DFT results

Pd5Sn (Pmmn, no. 59) was studied in PBEsol, where its density of states within about 0.4 eV of the Fermi level equals 0.760 states/eV per atom, its shear modulus (Hill average) equals 53.28 GPa, its Young's modulus (Hill average) equals 146.1 GPa, its Poisson's ratio (Hill average) equals 0.371, its longitudinal speed of sound in a polycrystal equals 4.693 km/s and its transverse speed of sound in a polycrystal equals 2.125 km/s. SnSi6C4Ge3 (P1) was studied in GFN1-xTB (tight binding), where its density of states within about 0.4 eV of the Fermi level equals 0.095 states/eV per atom.